Simulation summary

Q: What does r²SCANh give for triclinic MgBe7Ge8N16 in P1?
A: The unit cell volume (Z = 1) is 301.8 Å³.

Q: What does r2SCAN give for rhombohedral B3P in R-3m?
A: The unit cell volume (hexagonal axes, 24 atoms) is 297.4 Å³ and the volume per atom is 12.39 Å³.

Task: estimate the SevenNet-0 (machine-learned potential) result for W2ZnC in R-3m (remark: doubtful: it relaxed to a cell whose proportions differ from the given one's by over 8%).
Answer: unit cell volume (hexagonal axes) 161.7 Å³ and number of atoms in the cell 12

Task: estimate the r2SCAN result for HgCu3S3Te in R3m.
Answer: unit cell volume (hexagonal axes, 24 atoms) 491.5 Å³ and volume per atom 20.48 Å³